formula & symmetry & functional & mean Bader effective charge Q_B of Y [e] & mean Bader effective charge Q_B of Pd [e] & mean Bader effective charge Q_B of As [e] \\
\hline
YPdAs & P6̄2m & r2SCAN & 1.74 & -0.60 & -1.14 \\